Calculations on LaY3S6 [P21/m, no. 11] with DFT (r2SCAN) yield a root-mean-square displacement of sulfur atoms along a at 298 K of 0.089 angstrom, an rms displacement u_rms of S along [010] at T = 298 K of 0.091 angstrom and a square root of the c-axis mean-square displacement (MSD) of S at 298 K of 0.087 angstrom.